Computed values

CsNbS3 in P63mc by r²SCAN+rVV10 => mass density 3.87 g/cm³, formation energy ΔE_cp relative to the most competing phases 21 meV/atom, atomisation energy per atom 4.67 eV/atom
rhombohedral ordered Ga0.2Al0.8As0.6Sb0.4 in R3m by PET-OMat-S (machine-learned potential) => lowest zone-center optical phonon frequency (negative if imaginary) 37.61 cm^-1
RbCoF4 in P-62m by r²SCAN+U => heat of formation -2.50 eV/atom
GeC, nanosheet, bilayer, 0° twist, C at the hollow site by rev-vdW-DF2 (remark: doubtful) => ionization potential 5.12 eV
hexagonal TaB2 by PBE => lowest zone-center optical phonon frequency (negative if imaginary) 397.0 cm^-1
tetragonal CaBaGe in P4/nmm, temperature: 300 by a constant relaxation time in r²SCAN with spin-orbit coupling => thermopower of the undoped material at 300 K -211 μV K⁻¹
TiCrAs2 in P-3m1 by r2SCAN => max. atomic moment 2.89 μB, volume magnetization μ_0M 0.00 T, unsigned degree of spin polarisation at E_F 0.0 %, energy advantage of parallel spin alignment over the best alternative arrangement -36 meV per magnetic atom
rhombohedral ordered Mg1.5Hg1.5Ag6Ga in R32, wavelength: 633, thickness: 10 by PBEsol => minimum plasma frequency over polarization directions 3.81 eV, principal plasma energy ratio ħω_p,mid/ħω_p,max 0.92, reflectance at 633 nm 80 %, localised surface plasmon Q factor (−ε_1/ε_2) for 633 nm light 1.26, L* value 92, CIELAB a* -1
orthorhombic CaSrGe in Pnma by HSE06 => theoretical band gap E_g 0.61 eV
cubic HgF2 by PBEsol => lowest zone-center optical phonon frequency (negative if imaginary) 192.8 cm^-1
La3CoN in Pnma by r2SCAN => max. atomic moment 0.99 μB, volume magnetization μ_0M 0.00 T, unsigned degree of spin polarisation at E_F 0.0 %, energy advantage of parallel spin alignment over the best alternative arrangement -22.8 meV per magnetic atom
cubic NbZr3N4 in Pm-3m by PBEsol => electronic density of states near the Fermi level (within about 0.2 eV) 0.397 states/eV per atom
triclinic TiFeO3 in P1 by r²SCAN+U (remark: the magnetic order is undecided) => max. atomic moment 3.84 μB, volume magnetization μ_0M 0.33 T, energy advantage of parallel spin alignment over the best alternative arrangement -47 meV per magnetic atom; vs lab value: TiFeO3 (R-3): ordered moment = 4 μB (for Fe, approximate, neutron diffraction)
hexagonal CuYbGe in P63/mmc by r2SCAN => mass density 8.95 g/cm³, atomisation energy per atom 3.88 eV/atom, total density of states (TDOS) at E_F 1.58 per eV per atom; vs lab value: CuYbGe (hexagonal): density = 9.49 g/cm³ (298 K)
tetragonal PdKH4 in P4/mmm, wavelength: 633, thickness: 10 by r²SCAN+rVV10, from the optical spectrum => plasma frequency ω_p of the free electrons 4.96 eV
Li2C2O4 in P21/c by HSE06 => theoretical minimum direct energy gap 5.33 eV